Task: estimate the DFT (PBEsol) result for the Cu₃Nb₂O₈ (0 0 1) surface (space group No. 2).
Answer: surface energy per unit area 0.64 J/m²

Q: What does r2SCAN meta-GGA give for the (20-1) surface of Co2Ir (space group Cm)?
A: The surface energy per unit area is 2.22 J/m².

Q: What does SevenNet-l3i5 (machine-learned potential) give for the C₂HfTi₂ (11-20) surface (space group No. 166) (7.9 Å film)?
A: The surface energy per unit area is 2.66 J/m².

Task: estimate the r2SCAN meta-GGA result for the Ba₃O₉SrTa₂ (01-12) surface (space group No. 164).
Answer: surface energy per unit area 0.78 J/m²

Q: What does r2SCAN+rVV10 give for the Pt₈Te (2 1 1) surface (space group No. 139)?
A: The surface energy per unit area is 1.55 J/m².

Q: What does r2SCAN meta-GGA give for the B2 PtSc (1 1 0) surface (space group No. 221) (6.9 Å film)?
A: The surface energy per unit area is 1.28 J/m².

Q: What does r2SCAN meta-GGA give for the (211) surface of Pd2Bi (space group I4/mmm) (remark: perhaps lowered by a distortion)?
A: The surface energy per unit area is 0.84 J/m².

Task: estimate the HSE06 hybrid DFT result for the AlLaMgPd₂ (1 0 0) surface (space group No. 129) (12.8 Å film) (remark: doubtful: it includes the strain energy of another functional's geometry).
Answer: surface energy per unit area 1.03 J/m²

Task: estimate the r2SCAN meta-GGA result for the (331) surface of ZrNi4Pt (space group F-43m).
Answer: surface energy per unit area 2.47 J/m²

Q: What does r2SCAN meta-GGA give for the BGd₃O₃S₃ (0 1 1) surface (space group No. 2) (S-terminated, with O beneath)?
A: The surface energy per unit area is 0.75 J/m².

Q: What does r2SCAN meta-GGA give for the Co₂CuY₂ (0 1 1) surface (space group No. 71) (terminated by a half layer of Cu, with Co beneath)?
A: The surface energy per unit area is 1.40 J/m².

Task: estimate the r2SCAN+rVV10 result for the Cu₂HgS₃SiTe (0 1 0) surface (space group No. 8).
Answer: surface energy per unit area 0.55 J/m²